formula; symmetry; case; theory; result
VFeRuGe; F4̄3m; Ru-99 Moessbauer spectrometry; r²SCAN; "δIS (Ru, rel. to Ru metal) -0.26 mm/s; eQV_zz(Ru) -0.02 mm/s; Vzz at the Ru nucleus -0.23 ×10²¹ V/m²; EFG asymmetry (Ru) 0.00"
Ca₂RuGa; R3m; Ru-99 Moessbauer spectrometry; r2SCAN+rVV10; δIS (Ru, rel. to Ru metal) -0.10 mm/s